DFT results

| formula | symmetry | case | method | remark | result |
|---|---|---|---|---|---|
| Li2CeYF8 | I-4 | - | r2SCAN+U shifted to the HSE06 gap | - | refractive index at long wavelengths 1.47; electronic permittivity 2.16; refractive index at 589 nm 1.47; birefringence at long wavelengths 0.017; birefringence at 589 nm 0.018; Abbe number 110 |
| YScIr2(001) | P4/mmm | terminated by half a plane of Y over Ir | r²SCAN | - | tensile surface stress averaged over directions 4.0 N/m |
| Sr2CuAl | R3m | - | r2SCAN+rVV10 | - | colour CIELAB (L*) 84; colour CIELAB (a*) 1; colour CIELAB (b*) 5; colour CIELAB (C*) 6 |
| Ba4Sb2O | I4mm | - | r2SCAN+rVV10 | - | electrons per atom (filled shells, Ba 5p) 5.9; band centre from the valence band top (filled shells, Ba 5p) -13.35 eV; electrons per atom (filled shells, Sb 5s) 1.8; band centre from the valence band top (filled shells, Sb 5s) -7.79 eV; electrons per atom (filled shells, Sb 5p) 4.9; band centre from the valence band top (filled shells, Sb 5p) -0.98 eV |
| Bi3AsTe3 | P2_1/m | electrons in the conduction band | r2SCAN + spin-orbit coupling | The undoped crystal's own electrons and holes change the coefficient by 10 μV/K or more up to 10²⁰ per cm³ at 300 K, up to 10²⁰ at 600 K and up to 10²⁰ at 900 K, and the second set's often at heavier doping and lower temperature too. Those values hang on the overlap, and on giving electrons and holes the same relaxation time. r2SCAN can close a real gap. HSE06 gives these bands no gap | highest power factor over relaxation time (300 K) 18 ×10¹⁰ W/(m K² s); highest power factor over relaxation time (600 K) 52 ×10¹⁰ W/(m K² s); highest power factor over relaxation time (900 K) 74 ×10¹⁰ W/(m K² s) |
| C2H5NaO6P2Zn | P2_1/c | point defect N_{O}, 4e (0.38, 0.54, 0.08), μi from equilibrium with the host's decomposition phases | r2SCAN+rVV10 with HSE06 band edges | - | formation energy with Fermi level in mid gap 2.09 eV |
| LaScPd2Ga2 | - | (10-10) thin film, ~12 Å thick | HSE | - | calculated band gap 0.00 eV |
| ErCuSi | P6_3/mmc | - | r²SCAN | 4f levels left out | calculated band gap 0.00 eV |
| ordered GeTe0.5Se0.5 | Pmc2_1 | - | HSE06 + spin-orbit coupling | - | undoped Seebeck coefficient (300 K) 63 μV/K; undoped Seebeck coefficient (600 K) 74 μV/K; undoped Seebeck coefficient (900 K) 76 μV/K |
| Sn3Si2GeN8 | Cm | - | HSE | - | longitudinal speed of sound in a polycrystal 7.922 km/s; transverse speed of sound in a polycrystal 4.452 km/s; elastic Debye temperature 666.0 K |
| Ba4PdN | C2/m | - | r2SCAN+rVV10 | - | mean Bader basin volume (Ba) 44.3 Å³; mean Bader basin volume (Pd) 41.1 Å³; mean Bader basin volume (N) 21.1 Å³ |
| RhGeTe3 | R-3 | at 300 K | r2SCAN+rVV10 | - | frequency below which heat is carried (50%) 32 cm-1; frequency below which heat is carried (90%) 68 cm-1 |